GGA-PBE predicts that Nb4V2C3 (C2/m) has a cell volume V of 237.5 Å³, a number of formula units Z of 2 and a volume per atom of 13.19 Å³.
GGA-PBEsol gives intermetallic Ni2CuAg5Al2 (#6) a cell volume V (Z = 1) of 147.2 Å³.